DFT results

* TaP (P6̄m2, no. 187): PBEsol wavenumber of the lowest-lying optical phonon at the Brillouin zone centre (negative if imaginary) 346.8 cm^-1, orientation-averaged linear thermal expansion coefficient α_L(300 K) 4.995 ×10⁻⁶ K⁻¹, macroscopic Grüneisen parameter at 300 K 1.358, C_p at 300 K 43.64 J/(mol K), entropy at 298.15 K 48.68 J/(mol K)
* HfOS (P2₁3, no. 198): PET-OMAD-S (machine-learned potential) wavenumber of the lowest-lying optical phonon at the Brillouin zone centre (negative if imaginary) 100.9 cm^-1, orientation-averaged linear thermal expansion coefficient α_L(300 K) 6.397 ×10⁻⁶ K⁻¹, macroscopic Grüneisen parameter at 300 K 1.214, C_p at 300 K 62.64 J/(mol K), entropy at 298.15 K 70.32 J/(mol K)
* layered LiRhO₂ (R3̄m, no. 166): PET-OMAD-S (machine-learned potential) wavenumber of the lowest-lying optical phonon at the Brillouin zone centre (negative if imaginary) 166.5 cm^-1, orientation-averaged linear thermal expansion coefficient α_L(300 K) 14.02 ×10⁻⁶ K⁻¹, linear thermal expansion coefficient perpendicular to the c axis at 300 K 15.93 ×10⁻⁶ K⁻¹, linear thermal expansivity along c at 300 K 10.22 ×10⁻⁶ K⁻¹, macroscopic Grüneisen parameter at 300 K 1.385, C_p at 300 K 79.20 J/(mol K)
* antifluorite Li₂S, 15 GPa: PBE wavenumber of the lowest-lying optical phonon at the Brillouin zone centre (negative if imaginary) 469.3 cm^-1, orientation-averaged linear thermal expansion coefficient α_L(300 K) 8.584 ×10⁻⁶ K⁻¹, macroscopic Grüneisen parameter at 300 K 0.967, C_p at 300 K 55.92 J/(mol K), entropy at 298.15 K 45.63 J/(mol K) [experimental value: Li2S (cubic, Fm-3m) at ambient pressure: standard entropy 60.7 J/(mol K) (298 K)]
* MoRuSi (F4̄3m, no. 216): PBEsol wavenumber of the lowest-lying optical phonon at the Brillouin zone centre (negative if imaginary) 230.9 cm^-1, orientation-averaged linear thermal expansion coefficient α_L(300 K) 5.088 ×10⁻⁶ K⁻¹, macroscopic Grüneisen parameter at 300 K 1.503, C_p at 300 K 67.26 J/(mol K), entropy at 298.15 K 73.29 J/(mol K)
* Ga₃P₂Sb (I4̄m2, no. 119): PBEsol wavenumber of the lowest-lying optical phonon at the Brillouin zone centre (negative if imaginary) 62.32 cm^-1, orientation-averaged linear thermal expansion coefficient α_L(300 K) 5.780 ×10⁻⁶ K⁻¹, macroscopic Grüneisen parameter at 300 K 0.740, C_p at 300 K 136.38 J/(mol K), entropy at 298.15 K 184.08 J/(mol K)
* rutile-type SiO₂, 16 GPa: PBEsol wavenumber of the lowest-lying optical phonon at the Brillouin zone centre (negative if imaginary) 196.4 cm^-1, orientation-averaged linear thermal expansion coefficient α_L(300 K) 2.819 ×10⁻⁶ K⁻¹, linear thermal expansion coefficient perpendicular to the c axis at 300 K 3.210 ×10⁻⁶ K⁻¹, linear thermal expansivity along c at 300 K 2.035 ×10⁻⁶ K⁻¹, macroscopic Grüneisen parameter at 300 K 1.045, C_p at 300 K 39.99 J/(mol K) [experimental value: SiO2 (stishovite, P42/mnm) at ambient pressure: linear thermal expansion coefficient 8 10⁻⁶/K (along a, 291 to 773 K), linear thermal expansion coefficient 4.1 10⁻⁶/K (along c, 298 to 673 K), Grüneisen parameter 1.35 (298 K), heat capacity 42.2 J/(mol K) (298 K, assessed from experimental data)]
* FeB-type TiSi: PBEsol wavenumber of the lowest-lying optical phonon at the Brillouin zone centre (negative if imaginary) 170.7 cm^-1, orientation-averaged linear thermal expansion coefficient α_L(300 K) 7.658 ×10⁻⁶ K⁻¹, macroscopic Grüneisen parameter at 300 K 1.474, C_p at 300 K 42.70 J/(mol K), entropy at 298.15 K 39.76 J/(mol K) [experimental value: linear thermal expansion coefficient 8.8 10⁻⁶/K (293 to 643 K), heat capacity 45.4 J/(mol K) (298 K), standard entropy 49 J/(mol K) (orthorhombic, 298 K)]
* BaPd₂P₂ (I4/mmm, no. 139): PBEsol wavenumber of the lowest-lying optical phonon at the Brillouin zone centre (negative if imaginary) 57.94 cm^-1, orientation-averaged linear thermal expansion coefficient α_L(300 K) 19.10 ×10⁻⁶ K⁻¹, macroscopic Grüneisen parameter at 300 K 2.874, C_p at 300 K 125.60 J/(mol K), entropy at 298.15 K 190.85 J/(mol K)
* MgCdTe₂ (P3m1, no. 156): PBEsol wavenumber of the lowest-lying optical phonon at the Brillouin zone centre (negative if imaginary) 23.43 cm^-1, orientation-averaged linear thermal expansion coefficient α_L(300 K) 3.861 ×10⁻⁶ K⁻¹, linear thermal expansion coefficient perpendicular to the c axis at 300 K 4.067 ×10⁻⁶ K⁻¹, linear thermal expansivity along c at 300 K 3.449 ×10⁻⁶ K⁻¹, macroscopic Grüneisen parameter at 300 K 0.382, C_p at 300 K 95.84 J/(mol K)
* NaYS₂ (R3̄m, no. 166): LDA wavenumber of the lowest-lying optical phonon at the Brillouin zone centre (negative if imaginary) 136.5 cm^-1, orientation-averaged linear thermal expansion coefficient α_L(300 K) 16.04 ×10⁻⁶ K⁻¹, linear thermal expansion coefficient perpendicular to the c axis at 300 K 11.68 ×10⁻⁶ K⁻¹, linear thermal expansivity along c at 300 K 24.76 ×10⁻⁶ K⁻¹, macroscopic Grüneisen parameter at 300 K 1.390, C_p at 300 K 94.20 J/(mol K)
* RbTlO₂ (R3̄m, no. 166): PBEsol wavenumber of the lowest-lying optical phonon at the Brillouin zone centre (negative if imaginary) 71.31 cm^-1, orientation-averaged linear thermal expansion coefficient α_L(300 K) 15.46 ×10⁻⁶ K⁻¹, linear thermal expansion coefficient perpendicular to the c axis at 300 K 13.73 ×10⁻⁶ K⁻¹, linear thermal expansivity along c at 300 K 18.93 ×10⁻⁶ K⁻¹, macroscopic Grüneisen parameter at 300 K 1.662, C_p at 300 K 92.00 J/(mol K)